Calculated properties

r²SCAN+rVV10 gives SSn3Te2 [Cm, No. 8] a conventional cell volume (12 atoms) of 354.2 Å³.